| Compound | Functional | Remark | Allen-Feldman thermal conductivity (600 K) [W/(m K)] |
|---|---|---|---|
| amorphous Hf78Sc22 oxide | r2SCAN+rVV10 | a learned potential made the glass; this method failed its lab check; its conductivities tend to be low | 1.00 |